Computed values

When GdNi3 [R-3m] is calculated with phonons alone in PBEsol, with the spins held in order, at 300 K, the phonon-limited mean free path of electrons at 300 K is 3.7 nm and the phonon-limited resistivity at 300 K is 61.59 μΩ cm.